First-principles data

crystal	space group	theory	remark	result
PtSe2Br2	C2/m	rVV10	-	unit-cell volume 255.9 Å³; number of formula units Z 2
BaCdAsF	P4/nmm	vdW-DF-cx	-	unit cell volume 183.1 Å³; number of formula units Z 2
MoNb2N3	P-3m1	GGA-PBEsol	-	volume of the unit cell 61.74 Å³; number of formula units Z 1; volume per atom 10.29 Å³
Sr2CaTl2As4	C2/m	GGA-PBEsol	-	unit cell volume 480.5 Å³; number of formula units Z 2
ErZnAsO	P4/nmm	r²SCAN+rVV10	-	conventional cell volume (8 atoms) 132.2 Å³; volume per atom 16.53 Å³
Ca2LaGa6	P6/mmm	r²SCAN	-	unit-cell volume 209.8 Å³; number of formula units Z 1
SrCaSn2Cl8	P-1	r²SCAN+rVV10	-	volume of the unit cell (12 atoms) 352.9 Å³
InGaSb2	P3m1	GGA-PBEsol	-	cell volume 126.3 Å³; number of formula units Z 1
Nb2CN	P3m1	HSE	-	volume of the unit cell 53.47 Å³; number of atoms in the cell 4
Rb2Pt3Se4	Fmmm	GGA-PBEsol	-	unit cell volume (Z = 4) 970.9 Å³
Ni6GeAl	P4/mmm	MACE-MPA-0 (machine-learned potential)	-	conventional cell volume 90.91 Å³; number of atoms in the cell 8; volume per atom 11.36 Å³
Pd2Si	Fm-3m	GGA-PBEsol	-	unit cell volume 180.9 Å³; number of formula units Z 4; volume per atom 15.07 Å³
HfZrSnC	P-3m1	LDA	-	conventional cell volume 135.4 Å³; number of atoms in the cell 8; volume per atom 16.93 Å³
hexagonal ScRuSi	-	r²SCAN	-	cell volume (9 atoms) 138.1 Å³; volume per atom 15.34 Å³
TiNiB	P-3m1	r²SCAN	-	unit cell volume 66.08 Å³; number of atoms in the cell 6; volume per atom 11.01 Å³
Ti2Nb3CN4	P-6m2	GGA-PBEsol	-	volume of the conventional unit cell 104.0 Å³; number of atoms in the cell 10
A15 Ti3Au	-	r²SCAN-L	-	volume of the conventional unit cell (8 atoms) 132.6 Å³
MgGa2GeN4	Pmn2_1	r²SCAN+rVV10	-	cell volume V 184.2 Å³; number of formula units Z 2
ordered Hg0.5Zn0.5S	R3m	r²SCAN+rVV10	-	unit cell volume (hexagonal axes) 267.2 Å³; number of atoms in the cell 12
CaAuIn4	Pmma	r²SCAN	-	unit-cell volume 301.8 Å³; number of formula units Z 2
TlNiFeF6	C2/c	PBE+U	-	volume of the conventional unit cell 569.9 Å³; number of atoms in the cell 36
KTaO3	Pm-3m	SevenNet-l3i5 (machine-learned potential)	-	conventional cell volume (Z = 1) 65.48 Å³
Sr2MgH6	P-3m1	r²SCAN	-	unit cell volume (Z = 1) 108.5 Å³
AgNi3F7	Imma	PBE+U	-	unit cell volume 543.8 Å³; number of atoms in the cell 44; volume per atom 12.36 Å³
NaTlAg2Te2	P-3m1	GGA-PBEsol	-	cell volume 162.1 Å³; number of atoms in the cell 6
La4FeCl5	C2/m	r²SCAN+rVV10	-	unit cell volume (Z = 2) 516.8 Å³
yttrium hydride oxide	R-3m	vdW-DF3-opt2	-	volume of the conventional unit cell (hexagonal axes, Z = 6) 225.9 Å³; volume per atom 12.55 Å³
SnCdSe2	R3m	HSE06+D3	doubtful: two programs disagree under rev-vdW-DF2	unit cell volume (hexagonal axes, Z = 3) 369.4 Å³
zinc-blende InP	F-43m	PET-MAD-S 1.6 (machine-learned potential)	-	unit cell volume (Z = 4) 205.7 Å³
CaTiSeO6	P312	HSE	-	unit cell volume 108.0 Å³; number of atoms in the cell 9
Cs2TaF4	Fmmm	PET-OMat-S (machine-learned potential)	-	unit-cell volume 606.5 Å³; number of atoms in the cell 28; volume per atom 21.66 Å³
MnCo3	Pmm2	PET-OMat-S (machine-learned potential)	-	unit cell volume 43.17 Å³; number of formula units Z 1